{"formula": "BiTiWO₆", "sg": "No. 5", "xc": "r2SCAN+U", "energy above hull [meV/atom]": 59, "density [g/cm³]": 7.63}
{"formula": "C20H14O10Zn", "sg": "P-1", "xc": "r2SCAN+rVV10", "energy above hull [meV/atom]": 190, "cohesive energy [eV/atom]": 5.31, "density [g/cm³]": 1.93}
{"formula": "Mg₄Sb₂O", "sg": "No. 139", "xc": "r2SCAN", "energy above hull [meV/atom]": 102, "cohesive energy [eV/atom]": 3.23, "density [g/cm³]": 4.40, "formation energy with spin-orbit coupling [eV/atom]": -1.116}
{"formula": "LiGaSnO₄", "sg": "No. 74", "xc": "r2SCAN", "energy above hull [meV/atom]": 43, "cohesive energy [eV/atom]": 4.74, "density [g/cm³]": 5.50, "formation energy with spin-orbit coupling [eV/atom]": -2.021}
{"formula": "Zn₂TiON₂", "sg": "No. 36", "xc": "r2SCAN", "energy above hull [meV/atom]": 18, "cohesive energy [eV/atom]": 4.58, "density [g/cm³]": 5.09}
{"formula": "Na₂Ag₂US₄", "sg": "No. 12", "xc": "r2SCAN", "energy above hull [meV/atom]": 42, "cohesive energy [eV/atom]": 3.94, "density [g/cm³]": 5.17, "formation energy with spin-orbit coupling [eV/atom]": -1.144}
{"formula": "C14H11BrO2S", "sg": "P21", "xc": "r2SCAN+rVV10", "energy above hull [meV/atom]": 246, "cohesive energy [eV/atom]": 5.04, "density [g/cm³]": 1.78}
{"formula": "Cs₂ZnPdF₆", "sg": "No. 225", "xc": "r2SCAN", "energy above hull [meV/atom]": 28, "cohesive energy [eV/atom]": 3.66, "density [g/cm³]": 5.77}
{"formula": "Li₄HoEr₃S₈", "sg": "No. 166", "xc": "r2SCAN", "energy above hull [meV/atom]": 0.0, "density [g/cm³]": 4.94}
{"formula": "Ba₂InPuO₆", "sg": "No. 2", "xc": "r2SCAN", "energy above hull [meV/atom]": 0.0, "cohesive energy [eV/atom]": 5.54, "density [g/cm³]": 7.78, "formation energy with spin-orbit coupling [eV/atom]": -2.905}
{"formula": "Rb₂LiGaAs₂", "sg": "No. 72", "xc": "r2SCAN+rVV10", "energy above hull [meV/atom]": 0.0, "cohesive energy [eV/atom]": 2.77, "density [g/cm³]": 4.15}
{"formula": "Sn2IF3", "sg": "Cmcm", "xc": "r2SCAN", "energy above hull [meV/atom]": 0.0, "cohesive energy [eV/atom]": 3.68, "density [g/cm³]": 5.06, "formation energy with spin-orbit coupling [eV/atom]": -1.930}
{"formula": "PrYbSe3", "sg": "Cmcm", "xc": "r2SCAN+rVV10", "remark": "One compound that might be among its lowest competing phases, Pr4Yb11Se22 (structure by analogy, space group C2/m, with 37 atoms in its primitive cell), went uncalculated, so the energy above the hull may be too low", "energy above hull [meV/atom]": 31}
{"formula": "Ca3Bi2", "sg": "P-3m1", "xc": "r2SCAN+rVV10", "energy above hull [meV/atom]": 27, "cohesive energy [eV/atom]": 3.38, "density [g/cm³]": 5.11, "formation energy with spin-orbit coupling [eV/atom]": -1.005, "experiment": "formation enthalpy -448 kJ/mol, or -0.928 eV/atom (La2O3 type (D5_2), 298 K)"}
{"formula": "BaWN₃", "sg": "No. 12", "xc": "r2SCAN", "energy above hull [meV/atom]": 46, "cohesive energy [eV/atom]": 5.66, "density [g/cm³]": 7.14, "formation energy with spin-orbit coupling [eV/atom]": -0.772}
{"formula": "Ba₂InTiTe₅", "sg": "No. 36", "xc": "r2SCAN+rVV10", "energy above hull [meV/atom]": 38, "cohesive energy [eV/atom]": 4.01, "density [g/cm³]": 5.75, "formation energy with spin-orbit coupling [eV/atom]": -1.275}
{"formula": "LaEuZr₂O₇", "sg": "No. 74", "xc": "r2SCAN", "energy above hull [meV/atom]": 2, "cohesive energy [eV/atom]": 7.05, "density [g/cm³]": 6.32}
{"formula": "CrUO4", "sg": "Pbcn", "xc": "r2SCAN+U", "energy above hull [meV/atom]": 0.0, "density [g/cm³]": 8.00}
{"formula": "Na₃Sr₂PaO₆", "sg": "No. 12", "xc": "r2SCAN", "energy above hull [meV/atom]": 0.0, "cohesive energy [eV/atom]": 5.34, "density [g/cm³]": 5.12, "formation energy with spin-orbit coupling [eV/atom]": -2.829}
{"formula": "C₃H₁₀CdCl₃N", "sg": "No. 62", "xc": "r2SCAN+rVV10", "energy above hull [meV/atom]": 73, "cohesive energy [eV/atom]": 3.65, "density [g/cm³]": 2.24}
{"formula": "BaHfV₂O₈", "sg": "No. 164", "xc": "r2SCAN", "energy above hull [meV/atom]": 0.0, "cohesive energy [eV/atom]": 6.47, "density [g/cm³]": 4.55, "formation energy with spin-orbit coupling [eV/atom]": -3.099}
{"formula": "BaTa₈O₁₄", "sg": "No. 55", "xc": "r2SCAN", "energy above hull [meV/atom]": 0.0, "cohesive energy [eV/atom]": 7.42, "density [g/cm³]": 10.49, "formation energy with spin-orbit coupling [eV/atom]": -2.833}
{"formula": "InSiTe3", "sg": "P-31m", "xc": "r2SCAN+rVV10", "energy above hull [meV/atom]": 0.0, "cohesive energy [eV/atom]": 3.29, "density [g/cm³]": 5.58, "formation energy with spin-orbit coupling [eV/atom]": -0.291}
{"formula": "NbMn2P12", "sg": "C2/c", "xc": "r2SCAN", "energy above hull [meV/atom]": 0.0, "cohesive energy [eV/atom]": 3.96, "density [g/cm³]": 4.25}